Compound & Symmetry & Functional & Result \\
\hline
Pd$_2$Mn$_3$O$_8$ & #12 & GGA-PBE & unit cell volume (26 atoms) 296.1 Å³ \\
K2UGeTe4 & P2/m & r²SCAN+rVV10 & unit cell volume (Z = 1) 277.0 Å³ \\
Hf$_3$Sc$_5$N$_8$ & #166 & SevenNet-l3i5 (machine-learned potential) & unit cell volume (hexagonal axes) 555.7 Å³; number of atoms in the cell 48 \\
Sn$_3$Ti$_3$Ta$_2$Zr & #38 & BEEF-vdW & unit cell volume 356.2 Å³; number of atoms in the cell 18 \\
double perovskite BiNaCs$_2$F$_6$ & - & r²SCAN & unit cell volume 767.6 Å³; number of atoms in the cell 40 \\
Fe$_2$NiCl$_6$ & #58 & r²SCAN+U+rVV10 & unit cell volume 362.7 Å³; number of formula units Z 2 \\
Ni$_2$PtRu$_7$ & #156 & GGA-PBEsol & unit cell volume (10 atoms) 130.3 Å³ \\
Al$_{14}$Ca$_{13}$ & #12 & r²SCAN & unit cell volume (54 atoms) 1394 Å³ \\